Calculated properties

LaPd4Sn6, film, in (001) orientation,, approximately 10 Å thick, indexed in the unit cell of the ordered structure
functional: PBEsol+DMFT
Sommerfeld constant: 10.70 mJ/(mol K²)